r²SCAN+rVV10 predicts that Au(111) on Sb2O3(100) (valentinite structure) (remark: this method failed a lab check: a work of adhesion's change between two substrates) has a contact angle of 127 degrees.